Ca2Nb2O7 in C2/m, negative charge carriers (e⁻)
functional: r2SCAN + SOC
absolute Seebeck coefficient S(T = 900 K) at doping level N = 1e+18 cm⁻³: -808 uV/K
absolute Seebeck coefficient S(T = 900 K) at doping level N = 1e+19 cm⁻³: -610 uV/K
absolute Seebeck coefficient S(T = 900 K) at doping level N = 1e+20 cm⁻³: -411 uV/K
absolute Seebeck coefficient S(T = 900 K) at doping level N = 1e+21 cm⁻³: -211 uV/K

TlC4O2F2 in P-1, negative charge carriers (e⁻)
functional: HSE06 + SOC
absolute Seebeck coefficient S(T = 900 K) at doping level N = 1e+18 cm⁻³: -641 uV/K
absolute Seebeck coefficient S(T = 900 K) at doping level N = 1e+19 cm⁻³: -443 uV/K
absolute Seebeck coefficient S(T = 900 K) at doping level N = 1e+20 cm⁻³: -248 uV/K
absolute Seebeck coefficient S(T = 900 K) at doping level N = 1e+21 cm⁻³: -69 uV/K

Mg6GeO8 in Fm-3m, negative charge carriers (e⁻)
functional: HSE06 + SOC
absolute Seebeck coefficient S(T = 900 K) at doping level N = 1e+18 cm⁻³: -508 uV/K
absolute Seebeck coefficient S(T = 900 K) at doping level N = 1e+19 cm⁻³: -312 uV/K
absolute Seebeck coefficient S(T = 900 K) at doping level N = 1e+20 cm⁻³: -135 uV/K

SrAl2Si2O8 in C2/c, negative charge carriers (e⁻)
functional: HSE06 + SOC
absolute Seebeck coefficient S(T = 900 K) at doping level N = 1e+18 cm⁻³: -538 uV/K
absolute Seebeck coefficient S(T = 900 K) at doping level N = 1e+19 cm⁻³: -342 uV/K
absolute Seebeck coefficient S(T = 900 K) at doping level N = 1e+20 cm⁻³: -160 uV/K

BaAlH5 in Pna21, electrons
functional: r2SCAN + SOC
absolute Seebeck coefficient S(T = 900 K) at doping level N = 1e+18 cm⁻³: -768 uV/K
absolute Seebeck coefficient S(T = 900 K) at doping level N = 1e+19 cm⁻³: -570 uV/K
absolute Seebeck coefficient S(T = 900 K) at doping level N = 1e+20 cm⁻³: -372 uV/K
absolute Seebeck coefficient S(T = 900 K) at doping level N = 1e+21 cm⁻³: -178 uV/K

Li2VO2(PO4) in Pna21, p-type transport
functional: HSE06 + SOC
remark: The holes are so heavy that they may hop rather than move in bands, which the calculation assumes
absolute Seebeck coefficient S(T = 900 K) at doping level N = 1e+18 cm⁻³: 850 uV/K
absolute Seebeck coefficient S(T = 900 K) at doping level N = 1e+19 cm⁻³: 652 uV/K
absolute Seebeck coefficient S(T = 900 K) at doping level N = 1e+20 cm⁻³: 453 uV/K
absolute Seebeck coefficient S(T = 900 K) at doping level N = 1e+21 cm⁻³: 256 uV/K

Sc2TeS2 in Immm, holes
functional: r2SCAN + SOC
remark: The undoped crystal's own electrons and holes change the coefficient by 10 μV/K or more up to 10¹⁸ per cm³ at 900 K, and the second set's often at heavier doping and lower temperature too. Those values hang on the gap, and on giving electrons and holes the same relaxation time. r2SCAN usually makes a gap too narrow. HSE06 gives these bands a gap of 1.43 eV
absolute Seebeck coefficient S(T = 900 K) at doping level N = 1e+18 cm⁻³: 538 uV/K
absolute Seebeck coefficient S(T = 900 K) at doping level N = 1e+19 cm⁻³: 373 uV/K
absolute Seebeck coefficient S(T = 900 K) at doping level N = 1e+20 cm⁻³: 205 uV/K
absolute Seebeck coefficient S(T = 900 K) at doping level N = 1e+21 cm⁻³: 110 uV/K

Ba3CrO6 in Cmc21, negative charge carriers (e⁻)
functional: r2SCAN + SOC
remark: The undoped crystal's own electrons and holes change the coefficient by 10 μV/K or more up to 10¹⁹ per cm³ at 600 K and up to 10²⁰ at 900 K, and the second set's often at heavier doping and lower temperature too. Those values, of which some even have their sign reversed, hang on the gap, and on giving electrons and holes the same relaxation time. r2SCAN usually makes a gap too narrow. HSE06 gives these bands a gap of 1.86 eV; The electrons are so heavy that they may hop rather than move in bands, which the calculation assumes
absolute Seebeck coefficient S(T = 900 K) at doping level N = 1e+18 cm⁻³: 490 uV/K
absolute Seebeck coefficient S(T = 900 K) at doping level N = 1e+19 cm⁻³: 391 uV/K
absolute Seebeck coefficient S(T = 900 K) at doping level N = 1e+20 cm⁻³: -342 uV/K
absolute Seebeck coefficient S(T = 900 K) at doping level N = 1e+21 cm⁻³: -234 uV/K